First-principles data

Within PET-OMAD-S (machine-learned potential), In8AlGaP6As4 (space group P1) is found to have a cell volume V (20 atoms) of 507.1 Å³.